{"formula": "ordered Ba₀.₅Sr₀.₅AgP", "sg": "P3̄m1, no. 164", "xc": "HSE06", "cell volume V (6 atoms) [Å³]": 148.5}
{"formula": "RuSb₂O₆", "sg": "P4₂/mnm, no. 136", "xc": "r²SCAN", "unit cell volume (Z = 2) [Å³]": 209.7}
{"formula": "PtCOCl₂", "sg": "P1̄, no. 2", "xc": "r2SCAN+rVV10", "cell volume (10 atoms) [Å³]": 209.5}
{"formula": "Ti3NbC3N", "sg": "Amm2", "xc": "r²SCAN", "volume of the conventional unit cell (16 atoms) [Å³]": 164.4}
{"formula": "ordered Sn₀.₅Ge₀.₅Se", "sg": "P2₁/m, no. 11", "xc": "r2SCAN+rVV10", "unit cell volume (8 atoms) [Å³]": 203.9}
{"formula": "Sc₂W₃Al₂Si₂", "sg": "Pnma, no. 62", "xc": "r²SCAN", "unit cell volume [Å³]": 585.0, "number of atoms in the cell": 36, "volume per atom [Å³]": 16.25}
{"formula": "ZrTa2Ga4", "sg": "I4/mmm", "xc": "GGA-PBEsol", "unit-cell volume [Å³]": 233.4, "number of atoms in the cell": 14}
{"formula": "CaSn2O5", "sg": "Cmcm", "xc": "SevenNet-l3i5 (machine-learned potential)", "unit-cell volume (32 atoms) [Å³]": 474.1}
{"formula": "AgH₄YO₄", "sg": "P2/m, no. 10", "xc": "PBE+D3(BJ)", "conventional cell volume [Å³]": 106.1, "number of atoms in the cell": 10}
{"formula": "Ag₂ScAlO₄", "sg": "P2/m, no. 10", "xc": "HSE06", "unit cell volume [Å³]": 99.22, "number of atoms in the cell": 8}
{"formula": "NaBH₄S₄", "sg": "Cc, no. 9", "xc": "r²SCAN", "volume of the conventional unit cell (40 atoms) [Å³]": 711.2}
{"formula": "YGa₂N₃", "sg": "P2₁/m, no. 11", "xc": "r2SCAN+SOC", "unit cell volume [Å³]": 156.0, "number of atoms in the cell": 12, "volume per atom [Å³]": 13.00}
{"formula": "Bi₄As₂Te₃", "sg": "P3̄m1, no. 164", "xc": "r2SCAN+D3(BJ)", "unit cell volume [Å³]": 280.7, "number of formula units Z": 1}
{"formula": "Mg₃CTe", "sg": "Pm3̄m, no. 221", "xc": "PET-OMat-S (machine-learned potential)", "volume of the conventional unit cell (5 atoms) [Å³]": 90.77}
{"formula": "Hf₆MoW₂Pd₃", "sg": "Cmmm, no. 65", "xc": "SevenNet-l3i5 (machine-learned potential)", "unit cell volume [Å³]": 439.9, "number of atoms in the cell": 24}
{"formula": "ScMgAl₂", "sg": "I4/mmm, no. 139", "xc": "r2SCAN+rVV10", "unit-cell volume (8 atoms) [Å³]": 151.1, "volume per atom [Å³]": 18.89}
{"formula": "CdSnSbBi", "sg": "R3m, no. 160", "xc": "GGA-PBE", "cell volume V (hexagonal axes, 12 atoms) [Å³]": 449.6}
{"formula": "BiAs3O6", "sg": "P-1", "xc": "r²SCAN", "unit cell volume [Å³]": 333.6, "number of atoms in the cell": 20}
{"formula": "Ir₂Si", "sg": "Fm3̄m, no. 225", "xc": "HSE06", "volume of the unit cell (Z = 4) [Å³]": 174.8}
{"formula": "Rh2CuPb", "sg": "Fm-3m", "xc": "SCAN", "unit-cell volume [Å³]": 241.6, "number of atoms in the cell": 16}
{"formula": "AsSeI", "sg": "P2₁/m, no. 11", "xc": "rVV10", "unit cell volume (Z = 2) [Å³]": 186.6}
{"formula": "Cs₃Cl₂I", "sg": "P3̄m1, no. 164", "xc": "SevenNet-0 (machine-learned potential)", "unit-cell volume [Å³]": 290.6, "number of formula units Z": 1}
{"formula": "K₂ThMo₃O₁₂", "sg": "C2/c, no. 15", "xc": "r²SCAN", "unit cell volume (Z = 4) [Å³]": 1165}
{"formula": "CsWN₂F", "sg": "P4/mmm, no. 123", "xc": "r²SCAN", "unit cell volume [Å³]": 73.75, "number of formula units Z": 1}
{"formula": "ScClI₂", "sg": "Cm, no. 8", "xc": "r2SCAN+D3(BJ)", "cell volume [Å³]": 334.1, "number of formula units Z": 2}
{"formula": "ThU₃B₈", "sg": "P6/mmm, no. 191", "xc": "GGA-PBEsol", "conventional cell volume (Z = 1) [Å³]": 135.5}
{"formula": "Sn₂F₃Br", "sg": "Cmcm, no. 63", "xc": "rVV10", "unit-cell volume (24 atoms) [Å³]": 515.1}
{"formula": "Li3CoH6", "sg": "C2/m", "xc": "r²SCAN", "unit cell volume [Å³]": 141.6, "number of formula units Z": 2}
{"formula": "V₂MoCr", "sg": "Fm3̄m, no. 225", "xc": "BLYP", "cell volume (16 atoms) [Å³]": 222.8}
{"formula": "vacancy-ordered double perovskite Cs₂TeI₆", "xc": "GGA-PBE", "conventional cell volume (Z = 4) [Å³]": 1765}
{"formula": "TiTaW₄", "sg": "Cmmm, no. 65", "xc": "r²SCAN", "unit-cell volume [Å³]": 194.3, "number of atoms in the cell": 12, "volume per atom [Å³]": 16.19}
{"formula": "Zr₃TiO₈", "sg": "Amm2, no. 38", "xc": "LDA", "unit cell volume [Å³]": 252.6, "number of formula units Z": 2}